Calculated properties

crystal & symmetry & method & remark & result & experiment \\
\hline
RbCaUI₆ & P3̄1c & r²SCAN+U & - & computed Eg (direct) 2.47 eV; computed electronic band gap Eg with SOC included 2.19 eV & - \\
C₈H₈Br₂F₂ & P2₁/c & hybrid DFT (HSE06) & - & computed Eg (direct) 6.15 eV; computed electronic band gap Eg with SOC included 6.13 eV & - \\
PbBiTeI3 & P-4m2 & r²SCAN+rVV10 & - & computed Eg (direct) 2.13 eV & - \\
RbP₄N₇ & Pnma & hybrid DFT (HSE06) & - & computed Eg (direct) 5.37 eV; computed electronic band gap Eg with SOC included 5.32 eV & - \\
Ru₂Sb₂O₇ & Fd3̄m & hybrid DFT (HSE06) & - & computed Eg (direct) 0.75 eV; computed electronic band gap Eg with SOC included 0.43 eV; computed minimum direct band gap with spin-orbit coupling 0.48 eV & - \\
Sr₅Bi₂Te₂ & R3 & hybrid DFT (HSE06) & - & computed Eg (direct) 1.81 eV; computed electronic band gap Eg with SOC included 1.33 eV & - \\
La3Ga5ZrO14 & P321 & hybrid DFT (HSE06) & - & computed Eg (direct) 5.64 eV; computed electronic band gap Eg with SOC included 5.58 eV & - \\
Na₂MgGeBr₆ & R3 & hybrid DFT (HSE06) & - & computed Eg (direct) 4.13 eV; computed electronic band gap Eg with SOC included 3.90 eV & - \\
CsK₂Ag₃Bi₂ & R3̄m & r²SCAN+rVV10 & - & computed Eg (direct) 1.20 eV; computed electronic band gap Eg with SOC included 0.87 eV & - \\
Zn₂GeSe₄ & I4̄2m & hybrid DFT (HSE06) & - & computed Eg (direct) 2.53 eV; computed electronic band gap Eg with SOC included 2.40 eV; computed minimum direct band gap with spin-orbit coupling 2.40 eV & - \\
Fr₄US₅ & I4 & hybrid DFT (HSE06) & - & computed Eg (direct) 2.27 eV; computed electronic band gap Eg with SOC included 1.82 eV; computed minimum direct band gap with spin-orbit coupling 1.88 eV & - \\
CsAuTe & Pmma & hybrid DFT (HSE06) & - & computed Eg (direct) 1.78 eV; computed electronic band gap Eg with SOC included 1.65 eV; computed minimum direct band gap with spin-orbit coupling 1.65 eV & - \\
K2Cr2PuS6 & C2/m & DFT (r2SCAN) & - & computed Eg (direct) 0.86 eV; computed electronic band gap Eg with SOC included 0.80 eV & - \\
Nd₂USe₅ & Pnma & hybrid DFT (HSE06) & 4f levels left out & computed Eg (direct) 1.43 eV & - \\
Hg₂SeS & I4̄2d & hybrid DFT (HSE06) & - & computed Eg (direct) 0.07 eV; computed electronic band gap Eg with SOC included 0.00 eV & - \\
NaSbO₂F₂ & P2₁/c & hybrid DFT (HSE06) & - & computed Eg (direct) 4.56 eV; computed electronic band gap Eg with SOC included 4.54 eV; computed minimum direct band gap with spin-orbit coupling 4.56 eV & - \\
SrSnSe₃ & Pnma & hybrid DFT (HSE06) & - & computed Eg (direct) 1.10 eV; computed electronic band gap Eg with SOC included 0.67 eV; computed minimum direct band gap with spin-orbit coupling 1.07 eV & - \\
Mn₅O₈ & C2/m & r²SCANh & - & computed Eg (direct) 2.13 eV; crystallographic density Dx 4.99 g/cm³; energy relative to competing phases 3 meV per atom & density 4.85 g/cm³ (monoclinic, 293 K) \\
Li₂MgSiS₄ & Pmn2₁ & hybrid DFT (HSE06) & - & computed Eg (direct) 4.50 eV; crystallographic density Dx 2.00 g/cm³; energy relative to competing phases -5 meV per atom & - \\
K₃Cr(OH)₆ & R3̄c & hybrid DFT (HSE06) & - & computed Eg (direct) 4.73 eV & - \\
MgGaIO6 & P-31c & hybrid DFT (HSE06) & - & computed Eg (direct) 4.43 eV; computed electronic band gap Eg with SOC included 4.35 eV; computed minimum direct band gap with spin-orbit coupling 4.43 eV & - \\
RaSrNb₄N₈ & P3̄1m & hybrid DFT (HSE06) & - & computed Eg (direct) 3.44 eV & - \\
LuF₃ (lutetium trifluoride) & Pm3̄m & hybrid DFT (HSE06) & - & computed Eg (direct) 8.97 eV; computed electronic band gap Eg with SOC included 8.69 eV; computed minimum direct band gap with spin-orbit coupling 8.69 eV & - \\
Hg2BeTe3 & Cmc21 & hybrid DFT (HSE06) & - & computed Eg (direct) 1.16 eV & - \\